formula & symmetry & functional & mean plasma frequency [eV] \\
\hline
Y₂MgIr₂ & No. 71 & r2SCAN, from the Fermi surface & 3.57 \\
NiAs-type aluminum monophosphide & No. 194 & r2SCAN, from the Fermi surface & 3.10 \\
η-Ta₂N₃ & - & r2SCAN, from the Fermi surface & 2.63 \\
ScTiTe₂ & No. 164 & r2SCAN, from the Fermi surface & 1.95 \\
platinum digermanide & No. 58 & r2SCAN, from the Fermi surface & 4.36 \\
Tb₅Ag₂Sb & No. 140 & r2SCAN+rVV10, from the Fermi surface & 2.24 \\